Simulation summary

- MoPt (space group No. 38): HSE06 hybrid DFT unit-cell volume (12 atoms) 180.0 Å³, volume per atom 15.00 Å³
- CoNi$_{4}$ (space group No. 12): MACE-MPA-0 (machine-learned potential) unit-cell volume 109.5 Å³, number of atoms in the cell 10, volume per atom 10.95 Å³
- ordered Sn$_{0.75}$Si$_{0.25}$O$_{2}$ (space group No. 156): MS2 unit-cell volume 304.6 Å³, number of atoms in the cell 12, volume per atom 25.38 Å³
- B19 NbPt: mBEEF unit-cell volume (Z = 2) 62.88 Å³
- scheelite CaO$_{4}$W: DFT-LDA unit-cell volume 291.2 Å³, number of atoms in the cell 24
- AsInRh$_{2}$ (space group No. 4): r2SCAN+rVV10 unit-cell volume 128.6 Å³, number of formula units Z 2
- In2Ga5N2Sb5 (space group Cm): PBE+D4 unit-cell volume (28 atoms) 618.0 Å³
- Hf5ZrN4 (space group Pm): GGA-PBE unit-cell volume 140.7 Å³, number of atoms in the cell 10, volume per atom 14.07 Å³
- stannite CdCu$_{2}$S$_{4}$Sn: r2SCAN+rVV10 unit-cell volume (16 atoms) 334.6 Å³
- Nb$_{2}$O$_{6}$Pb (space group No. 15): r2SCAN meta-GGA unit-cell volume 475.6 Å³, number of formula units Z 4
- H$_{6}$RuSr$_{2}$ (space group No. 225): GGA-PBEsol unit-cell volume 424.8 Å³, number of formula units Z 4
- Ta8SeS (space group Cm): r2SCAN meta-GGA unit-cell volume 727.2 Å³, number of atoms in the cell 40